Calculated properties

Q: What does r²SCAN+rVV10 give for triclinic C<sub>8</sub>H<sub>14</sub>O<sub>12</sub>Zn in P-1?
A: The field gradient Vzz (Zn) is -2.75 ×10²¹ V/m², the field gradient's asymmetry (Zn) is 0.80, the quadrupole coupling size (Zn) is 8.11 MHz and the highest NQR line (Zn) is 2.22 MHz.

Task: estimate the DFT-r2SCAN result for monoclinic Na<sub>3</sub>CeNp<sub>2</sub>N<sub>6</sub> in C2/m.
Answer: volume 15.0 Å³ per atom